DFT results

At the r²SCAN level, Re2FeGe5 (P-4n2) shows a conventional cell volume of 472.6 Å³ and a number of atoms in the cell of 32.
According to PET-OMat-S (machine-learned potential), Rb2AgSb (Cmcm) has a cell volume V (Z = 4) of 634.3 Å³.